Simulation summary

Crystal; Symmetry; experiment; Functional; Remark; Formation energy [eV per atom]
Ba₂N₄Sc; I4/mmm, #139; -; BLYP; doubtful: it includes the strain energy of another functional's geometry; -0.39
BiLa₂O₄SbTe₂; Amm2, #38; -; GGA-PBEsol; -; -2.00
LiPrSb; P4/nmm, #129; -; r²SCAN; -; -1.05
Au₈Ga₁₄K; I4mm, #107; -; r²SCAN+rVV10; -; -0.21
RuTa₆W₅; Immm, #71; -; r²SCAN; -; -0.19
MnI2; P-3m1; formation enthalpy -248 kJ/mol (298 K); HSE; -; -0.95
Co₃F₈K₂; C2/m, #12; -; r²SCAN+U; -; -2.56
B₃Ba₆S₁₂Sb; P2₁/c, #14; -; r²SCAN0; -; -1.71
Au₆CaMg; Pmm2, #25; -; r²SCAN; -; -0.48
Ba₂S₄Sn; P2₁/c, #14; -; r²SCAN+rVV10; -; -1.71
AuPdTe₄; P2/m, #10; -; r²SCAN+rVV10; -; -0.21
CuGdIn; P6̄2m, #189; -; r²SCAN; -; -0.46
Al₂N₃Sc; Imm2, #44; -; r²SCAN+rVV10; -; -1.67
Al₃Ga₂InN₆; Cm, #8; -; optB88-vdW; doubtful: it includes the strain energy of another functional's geometry; -1.07
Ba₂Fe₂O₉PbSr; P3̄m1, #164; -; LAK; doubtful: it includes the strain energy of another functional's geometry; -2.15
ordered MnAs₀.₅P₀.₅; Pmmn, #59; -; r²SCAN; -; -0.49